Simulation summary

Calculations on Pb2SnTiO6 (P4/mmm, no. 123) with SevenNet-l3i5 (machine-learned potential) yield a unit cell volume of 133.0 Å³ and a number of atoms in the cell of 10.
Calculations on Ba4Cu4Co2O4Se3S (Amm2, no. 38) with DFT (r2SCAN) (remark: doubtful) yield a unit cell volume of 652.7 Å³, a number of formula units Z of 2 and a volume per atom of 18.13 Å³.
Calculations on La2Ni2In (P4/mbm, no. 127) with DFT (r2SCAN) yield a unit cell volume (Z = 2) of 225.4 Å³ and a volume per atom of 22.54 Å³.
Calculations on A15 Ti3Ir (Pm-3n, no. 223) with optB88-vdW yield a unit cell volume of 124.9 Å³ and a number of atoms in the cell of 8.